First-principles data

crystal; space group; theory; remark; result
Ca3GeO5; P-43m; HSE06; -; volume of the conventional unit cell (9 atoms) 130.0 Å³
FePI; Pmn21; PBEsol; -; volume of the conventional unit cell (Z = 2) 104.2 Å³
MoZn3; P4/mmm; PBEsol; -; "volume of the conventional unit cell 56.32 Å³; number of formula units Z 1"
Mg2CuGa2; C2/m; r²SCAN; -; "volume of the conventional unit cell (Z = 4) 350.6 Å³; volume per atom 17.53 Å³"
As3PTeS4; P-1; r2SCAN+D4; -; "volume of the conventional unit cell 484.6 Å³; number of atoms in the cell 18; volume per atom 26.92 Å³"
KLa(CO3)2; P-42_1m; r²SCAN; -; "volume of the conventional unit cell 326.8 Å³; number of atoms in the cell 20"
Ca3Hg2; P4/mbm; r²SCAN; -; "volume of the conventional unit cell 301.6 Å³; number of formula units Z 2"
NaInGa2S4; I4/m; MS1; -; "volume of the conventional unit cell 387.2 Å³; number of atoms in the cell 16"
YCrO3; R-3c; MACE-MPA-0 (machine-learned potential); -; "volume of the conventional unit cell (hexagonal axes, Z = 6) 344.9 Å³; volume per atom 11.50 Å³"
Ti2TaMoNi2; P4mm; EAM (force field); doubtful: it relaxed to a cell whose proportions differ from the given one's by over 8%; "volume of the conventional unit cell 91.16 Å³; number of formula units Z 1"
PuPd; Pnma; r²SCAN; -; "volume of the conventional unit cell 184.8 Å³; number of formula units Z 4"
Ag2ZnGeS2Te2; Fmm2; BEEF-vdW; -; "volume of the conventional unit cell (32 atoms) 874.4 Å³; volume per atom 27.32 Å³"
H6S2IBr; R3m; rev-vdW-DF2; -; "volume of the conventional unit cell (hexagonal axes) 503.6 Å³; number of atoms in the cell 30"
Sc3AsOS2; C2/m; r²SCAN; -; volume of the conventional unit cell (Z = 4) 541.9 Å³
HfWC; P3m1; PBEsol; -; "volume of the conventional unit cell 41.34 Å³; number of formula units Z 1; volume per atom 13.78 Å³"
Ag2NiScF7; Imm2; r2SCAN+U; -; volume of the conventional unit cell (44 atoms) 608.5 Å³